First-principles data

trigonal PbB12H12 [No. 159] by r²SCAN shifted to the HSE06 gap+SOC => refractive index at 589 nm (across c) 2.02, refractive index at 589 nm (along c) 2.03
AgAuS2 [P21/c] by r²SCAN shifted to the HSE06 gap => refractive index at 589 nm (along b) 3.49, refractive index at 589 nm (at 50° from c) 3.65, refractive index at 589 nm (at 31° from a) 5.72
orthorhombic AlAgNa2As2 [No. 72] by r²SCAN shifted to the HSE06 gap => refractive index at 589 nm (along a) 3.67, refractive index at 589 nm (along b) 3.32, refractive index at 589 nm (along c) 3.91
Ca4NdO(BO3)3 [Cm] by r²SCAN shifted to the HSE06 gap => refractive index at 589 nm (at 18° from c) 1.72, refractive index at 589 nm (along b) 1.73, refractive index at 589 nm (at 29° from a) 1.75
SnSiF6 [C2/c] by r²SCAN shifted to the HSE06 gap => refractive index at 589 nm (along b) 1.61, refractive index at 589 nm (at 40° from c) 1.63, refractive index at 589 nm (at 27° from a) 1.63
monoclinic RbNbO8P2 [No. 14] by r²SCAN shifted to the HSE06 gap => refractive index at 589 nm (along b) 1.66, refractive index at 589 nm (at 11° from a) 1.68, refractive index at 589 nm (at 12° from c) 1.71
GdNb2O6 [P-1] by r²SCAN shifted to the HSE06 gap => refractive index at 589 nm (at 19° from c) 1.02, refractive index at 589 nm (at 46° from a) 1.88, refractive index at 589 nm (at 44° from b) 2.00
orthorhombic CaSr2P2 [No. 36] by r²SCAN+rVV10 shifted to the HSE06 gap => refractive index at 589 nm (along a) 3.05, refractive index at 589 nm (along b) 2.86, refractive index at 589 nm (along c) 2.91